Simulation summary

* SrPdAuSi2 (I-4m2), Ge substituting for Si, 1 in 10: HSE06 hybrid DFT DOS within ~0.4 eV of EF 0.348 states/eV per atom
* ordered SrMg₀.₅Zn₀.₅ (P4/mmm): r2SCAN meta-GGA interband ε2 at 0.5 eV 76, interband ε2 at 0.75 eV 37, interband ε2 at 1 eV 14, interband ε2 at 1.25 eV 11, interband ε2 at 1.5 eV 11, interband ε2 at 2 eV 12
* Cs₂TlVF₆ (R3̄m): HSE06 hybrid DFT calculated minimum direct energy gap 3.71 eV, calculated band gap including spin-orbit coupling 3.66 eV
* CaIr₂As₂ (P4/nmm): r2SCAN meta-GGA ε1 at 633 nm -2.5, imaginary permittivity ε″ at 633 nm 17